Compound & Space group & Method & Result \\
\hline
Cr2UO6 & P-31m & r²SCAN+U & Cv (T = 50 K) 15.3 J/(mol K); Cv (T = 100 K) 54.9 J/(mol K); Cv (T = 200 K) 128.7 J/(mol K); Cv (T = 298 K) 169.2 J/(mol K); Cv (T = 600 K) 207.9 J/(mol K); Cv (T = 1000 K) 217.8 J/(mol K) \\
ZrSnS2 & R-3m & r2SCAN & energy above hull (E$_{hull}$) 114 meV per atom; E$_{coh}$ 4.95 eV atom⁻¹; DOS(E$_F$) 0.50 per eV per atom; γ$_{band}$ 4.68 mJ/(mol K²); mass density 4.72 g/cm3; SOC-corrected formation energy -1.228 eV atom⁻¹ \\